- Rb2GeIBr3 (Cm): r2SCAN meta-GGA cell volume V (Z = 2) 547.5 Å³